With r2SCAN+rVV10, we obtain for RuAl (110) bonded to BeO (10−10) (remark: this method failed a lab check: a work of adhesion's change between two substrates) an ideal work of separation of 0.930 J/m², a min(W_sep, 2γ_metal) of 0.927 J/m² and a wetting angle θ of 131 °. With r2SCAN+rVV10, we obtain for α-Al (100) on top of L12 NbRh3 (100), coincidence cell 2 an ideal work of separation of 6.04 J/m², a shortest nearest-neighbour distance across the interface of 2.52 Å and a work function difference (film minus the substrate) of -0.384 eV. With r2SCAN+rVV10, we obtain for Fm-3m ScAs(100) on I41/amd Mg2NF(001) (remark: this method failed a lab check: work of separation) an ideal work of separation of 0.64 J/m². With r2SCAN+rVV10, we obtain for cubic BaF2 (110) on top of orthorhombic GeS (100), coincidence cell 2 an ideal work of separation of 0.401 J/m², a shortest nearest-neighbour distance across the interface of 2.82 Å and an interface dipole potential step ΔV of -0.762 eV. With r2SCAN+rVV10, we obtain for cubic ZrN (100) on top of rhombohedral GeSb2Te4 (0001) (remark: this method failed a lab check: work of separation) an ideal work of separation of 0.92 J/m². Calculations on tetragonal RbAgO (110) on top of M'-GdTaO4 (010) with r2SCAN+rVV10 yield an ideal work of separation of 0.549 J/m², a shortest nearest-neighbour distance across the interface of 2.40 Å and an interface dipole potential step ΔV of -2.90 eV. Calculations on cubic AlP (100) on top of rhombohedral RbLaO2 (10-14), coincidence cell 2 with r2SCAN+rVV10 yield an ideal work of separation of 1.58 J/m², a shortest nearest-neighbour distance across the interface of 1.78 Å and an interface dipole potential step ΔV of 3.69 eV. Calculations on tetragonal ZrSiS (001) on top of orthorhombic SrGd2O4 (001) with r2SCAN+rVV10 (remark: this method failed a lab check: work of separation) yield an ideal work of separation of 0.93 J/m².